Computed values

When TcMnGa2 in Fm-3m is calculated with r2SCAN, the net magnetic moment is 0.00 μB per formula unit.

When CuSeS3 in P1 is calculated with r2SCAN+rVV10, the net moment is 0.00 μB/formula unit.

When (NO)(ClF2) in P21/m is calculated with HSE06+D3, the total magnetic moment is 0.00 μB/formula unit.

When Cs4PtAu3 in P-6m2 is calculated with r2SCAN+rVV10, the total magnetization per formula unit is 0.00 Bohr magnetons.

We ran LAK on CoPS3 in C2/m (remark: in its own antiferromagnetic order) and found that its total spin moment is 0.00 μB/formula unit.

When TaWVO6 in #102 is calculated with HLE17 (remark: not the ground state), the net magnetic moment is 3.08 μB/formula unit.

We ran r2SCAN on Ni5Si2 in P4/mmm and found that its total magnetic moment is 0.00 μB/formula unit.

When RuFeCl6 in R3 is calculated with LDA (remark: another spin order may be lower), the magnetic moment per formula unit is 6.0 μB.

When Mo2La3N6 in #139 is calculated with r2SCAN, the total spin moment is 0.00 μB/formula unit.

We ran r2SCAN on BaLi2Te2 in #62 and found that its magnetic moment per formula unit is 0.00 μB.

We ran r2SCAN on Sc8C3N in #166 and found that its net magnetic moment is 0.00 μB per formula unit.

When InAl7Pd2Ce in #8 is calculated with HSE06 (remark: another spin order may be lower), the total magnetic moment per formula unit is 1.02 μB.

We ran r2SCAN on SnGa2MgN4 in #121 and found that its magnetic moment is 0.00 μB/formula unit.

When AlPd6Y2 in #12 is calculated with r2SCAN+rVV10, the net moment per formula unit is 0.00 μB.

We ran r2SCAN+U on FeSbO4 in Cmmm and found that its net moment per formula unit is 0.00 μB.

When Hg2Ge2O5 in #5 is calculated with r2SCAN, the total magnetic moment is 0.00 μB/formula unit.

When CoPd in R-3m is calculated with PBE, the total moment μ_tot is 2.13 μB per formula unit.

We ran r2SCAN on Hg3Se2Cl2 in #199 and found that its total magnetization per formula unit is 0.00 Bohr magnetons.

We ran r2SCAN on Ga3Zn2Sc3 in #63 and found that its total magnetization per formula unit is 0.79 Bohr magnetons.

When BaSrCa2Si2 in P21/m is calculated with r2SCAN, the net moment is 0.00 μB/formula unit.

When AlCuDy in #189 is calculated with HSE06 (remark: other calculations of this phase find no net moment), the total magnetic moment is 5.29 μB/formula unit.

We ran HSE06 on CuCo7 in #225 (remark: another spin order may be lower) and found that its magnetic moment is 14.21 μB/formula unit.

When V2MnB4 in #44 is calculated with BEEF-vdW (remark: another spin order may be lower), the total magnetic moment is 2.06 μB/formula unit.

We ran r2SCAN+rVV10 on KHCl2 in #166 and found that its magnetic moment is 0.00 μB/formula unit.

We ran r2SCAN on In2MgF4 in #139 and found that its magnetic moment is 0.00 μB/formula unit.

When CuPdPtCr in #22 is calculated with optPBE-vdW (remark: another spin order may be lower), the total spin moment per formula unit is 2.84 μB.

We ran r2SCAN on Gd2SCl4 in C2/c (remark: the magnetic order is undecided) and found that its net moment per formula unit is 0.00 μB.

When V6O13 in Fmmm is calculated with r2SCAN, the net moment per formula unit is 0.00 μB.

When SbAsO4 in P21/m is calculated with r2SCAN, the total magnetic moment is 0.00 μB/formula unit.

When Cu3V in #221 is calculated with r2SCAN+rVV10 (remark: another spin order may be lower), the magnetic moment per formula unit is 3.29 μB.

We ran PBE+U on MnNaAsO4 in #62 and found that its net magnetic moment is 0.00 μB per formula unit.

When Pt3Co2Fe11 in #221 is calculated with r2SCAN, the total magnetic moment per formula unit is 38.11 μB.